DFT results

DFT-r2SCAN predicts that monoclinic GdP5 (P21/m) has a mean phonon frequency (Gd) of 105 cm-1 and a mean phonon frequency (P) of 300 cm-1.
DFT-r2SCAN gives hexagonal LiSmGe (P-62m) a mean phonon frequency (Li) of 334 cm-1, a mean phonon frequency (Sm) of 100 cm-1 and a mean phonon frequency (Ge) of 141 cm-1.
r2SCAN+rVV10 gives zinc-blende CdTe (F-43m) a mean phonon frequency (Cd) of 95 cm-1 and a mean phonon frequency (Te) of 107 cm-1.
r2SCAN+U predicts that hexagonal K2Mn3V2O8(CO3) (P63/m) has a mean phonon frequency (K) of 130 cm-1, a mean phonon frequency (Mn) of 190 cm-1, a mean phonon frequency (V) of 416 cm-1, a mean phonon frequency (C) of 1003 cm-1 and a mean phonon frequency (O) of 436 cm-1.
DFT-r2SCAN predicts that orthorhombic BaCuScSeS2 (Cmcm) has a mean phonon frequency (Ba) of 82 cm-1, a mean phonon frequency (Cu) of 127 cm-1, a mean phonon frequency (Sc) of 186 cm-1, a mean phonon frequency (Se) of 158 cm-1 and a mean phonon frequency (S) of 220 cm-1.
r2SCAN+rVV10 predicts that monoclinic Tl4SiS4 (Cc) has a mean phonon frequency (Tl) of 45 cm-1, a mean phonon frequency (Si) of 381 cm-1 and a mean phonon frequency (S) of 209 cm-1.
DFT-r2SCAN predicts that monoclinic SrSc2F8 (C2/m) has a mean phonon frequency (Sr) of 124 cm-1, a mean phonon frequency (Sc) of 291 cm-1 and a mean phonon frequency (F) of 305 cm-1.
DFT-r2SCAN gives rhombohedral CdGa4As4S (R3m) a mean phonon frequency (Cd) of 100 cm-1, a mean phonon frequency (Ga) of 177 cm-1, a mean phonon frequency (As) of 184 cm-1 and a mean phonon frequency (S) of 255 cm-1.
DFT-r2SCAN gives monoclinic calcium pyrotantalate (C2/m) a mean phonon frequency (Ca) of 235 cm-1, a mean phonon frequency (Ta) of 188 cm-1 and a mean phonon frequency (O) of 439 cm-1.
DFT-r2SCAN predicts that monoclinic Ba3ZnIrO6 (C2/c) has a mean phonon frequency of 256 cm-1, a Debye temperature of the mean phonon frequency of 492 K, a widest phonon gap of 12 cm-1, a zero point energy of 47.7 meV/atom and an isochoric specific heat at 298 K of 0.307 J/(g K).
DFT-r2SCAN gives hexagonal ZnMoN2 (P63/mmc) a mean phonon frequency (Zn) of 156 cm-1, a mean phonon frequency (Mo) of 290 cm-1 and a mean phonon frequency (N) of 533 cm-1.
r2SCAN+rVV10 gives monoclinic Ca5GeBr12 (C2/m) a mean phonon frequency (Ca) of 178 cm-1, a mean phonon frequency (Ge) of 109 cm-1 and a mean phonon frequency (Br) of 97 cm-1.